DFT results

Crystal  Space group  Functional  Permittivity at 633 nm (ε1)  Permittivity at 633 nm (ε2)
tetragonal ScNi4Cu8  I4/mmm  r²SCAN  -5.3  21
cubic ZrRuRhAl  F-43m  r²SCAN  2.4  23
rhombohedral La8Ir3PtAu4  R-3m  r²SCAN  -14  16
rhombohedral La3Rh7Zn2  R-3m  r²SCAN  -4.7  25
CuAu3  Pm-3m  r²SCAN  -9.4  5.5
tetragonal V3Cr2Rh  P4/mmm  r²SCAN  9.3  32
cubic ScRuCu4  F-43m  r²SCAN  0.85  32
MgNiIn5  P4/mmm  r²SCAN  -24  26
Nb5Ga  Cmmm  r²SCAN  -5.7  28
monoclinic Ca3ScZr2As6  C2/m  r²SCAN  3.6  13
tetragonal VRuPt2  P4/mmm  r²SCAN  1.0  48
rhombohedral La3Ni8Ga  R3m  r²SCAN  3.4  26
La2Pt4Ge3P  Pm  r²SCAN  -1.5  12
tetragonal Y2Ni4InGe3  P-4m2  r²SCAN  -2.9  14
tetragonal La2RhAu3Al4  P-4m2  r²SCAN  -3.4  13